Computed values

| formula | space group | functional | remark | result |
|---|---|---|---|---|
| triclinic C24H12Br6 | P-1 | r2SCAN+D3(BJ) | doubtful: the cell isn't fully relaxed | cell volume V (84 atoms) 1158 Å³ |
| monoclinic Bi3Sc4Lu2Te3 | C2/m | HSE | - | volume of the unit cell 647.1 Å³; number of atoms in the cell 24 |
| tetragonal ZnTa3 | P4/nmm | r²SCAN | - | volume of the conventional unit cell (8 atoms) 137.7 Å³; volume per atom 17.21 Å³ |
| rhombohedral YCd2SbO6 | R3 | LDA | - | volume of the unit cell (hexagonal axes, Z = 3) 384.4 Å³ |
| monoclinic GaInV4 | C2/m | GGA-PBEsol | - | unit cell volume 174.3 Å³; number of formula units Z 2 |
| orthorhombic AlV | Cmmm | GGA-PBEsol | - | unit cell volume (4 atoms) 55.34 Å³; volume per atom 13.84 Å³ |
| orthorhombic NbTi3Si4 | Pmmm | GGA-PBEsol | - | cell volume V (8 atoms) 116.2 Å³; volume per atom 14.53 Å³ |
| Ba3GdTiS6 | R-3c | r2SCAN+rVV10 | - | volume of the unit cell (hexagonal axes, 66 atoms) 1705 Å³ |
| CaAg2In | P63/mmc | SevenNet-l3i5 (machine-learned potential) | - | cell volume 189.6 Å³; number of formula units Z 2; volume per atom 23.70 Å³ |
| orthorhombic WK3S4 | Pnma | r2SCAN+rVV10 | - | volume of the unit cell (32 atoms) 895.0 Å³ |
| LuGaAl2O6 | Cm | rSCAN | - | unit-cell volume 223.8 Å³; number of formula units Z 2; volume per atom 11.19 Å³ |
| orthorhombic ZnSrO2 | Pnma | r²SCAN | - | unit cell volume (16 atoms) 220.0 Å³ |
| cubic Cd2RbCsF6 | Fm-3m | GGA-PBE | - | conventional cell volume 745.1 Å³; number of formula units Z 4 |
| tetragonal La2MgC2 | I4/mmm | r²SCAN | - | unit cell volume 215.8 Å³; number of formula units Z 2 |
| orthorhombic IrCeSi2 | Cmcm | r²SCAN | - | volume of the unit cell 296.8 Å³; number of formula units Z 4 |
| monoclinic ordered In0.5Ga0.5As0.5Sb0.5 | Pm | MS2 | - | volume of the unit cell 227.5 Å³; number of atoms in the cell 8; volume per atom 28.43 Å³ |